First-principles data

MS-PBEl gives tetragonal MgK2ZnH4F2 (I4/mmm) a cell volume V of 267.8 Å³, a number of atoms in the cell of 20 and a volume per atom of 13.39 Å³. DFT (LDA) gives monoclinic LiNbO3 (C2/m) a cell volume V (Z = 4) of 227.4 Å³. DFT-PBE gives L12 LaPb3 (Pm-3m) a cell volume V of 123.4 Å³ and a number of atoms in the cell of 4. MEAM (force field) gives rhombohedral Mn3Fe2Ni2 (R3m) a cell volume V (hexagonal axes, 21 atoms) of 248.4 Å³.